First-principles data

r2SCAN+D4 predicts that antimony selenobromide [P321, No. 150] has a barrier to sliding of 0.26 meV/Å² and a barrier to sliding, at the harder gap if there are two of 0.38 meV/Å².